Task: estimate the r²SCAN with the coupling to phonons result for LiMg6B2 in P3m1 (spin-orbit: if heavy).
Answer: γ (r2SCAN, with SOC correction if any) 8.67 mJ/(mol K²)